* ordered Zn<sub>0.75</sub>Hg<sub>0.25</sub>Se (Cm): AM05+U (remark: doubtful: it includes the strain energy of another functional's geometry) energy of mixing from ZnSe and HgSe in the P63mc structure 22.46 meV/atom